First-principles data

La2Zn2Ge3 (space group Cmcm, No. 63) was studied in r2SCAN meta-GGA, where its perceptual lightness L* equals 77, its color coordinate a* equals 0.00, its b* coordinate in CIELAB colour space equals 1 and its CIE 1976 a,b chroma equals 1.